compound, space group, case, functional, remark, average outward relaxation of the first-neighbor shell around the defect [Å], maximum host-atom displacement [Å]
ScCl3, R-3, "neutral Sc vacancy, 32-atom simulation cell, +1.5% equibiaxial strain parallel to (0001)", PBE+D3(BJ), -, -0.183, 0.305
CdZn4S4Se, Imm2, "neutral Zn vacancy (site 2 of 4), 30 atoms per supercell", DFT-PBE, -, 0.020, 0.122
Cu2GaAlO4, P-3m1, "neutral Cu-on-Ga antisite, under -1.2% of biaxial strain in the (0001) plane, 32-atom cell", DFT-PBEsol, -, 0.027, 0.034
ordered Ge0.75Si0.25, Cm, "neutral Si vacancy (site 1 of 3), 36 atoms per supercell", DFT-PBEsol, -, -0.323, 0.339
Si4GeC3, P-43m, "neutral Si vacancy, 32 atoms per supercell", DFT-PBEsol, -, -0.424, 1.745
Ni6MnO8, R-3m, "neutral Ni vacancy (site 2 of 2), 30 atoms per supercell", DFT-PBE, -, 0.139, 0.158
MnFeNi, P3m1, "neutral Ni vacancy, 27 atoms per supercell", DFT-PBEsol, doubtful, -0.014, 0.034
Sc4Y2O9, R3, "neutral Sc vacancy (5-fold site), 60-atom cell", DFT-r2SCAN, -, 0.351, 1.359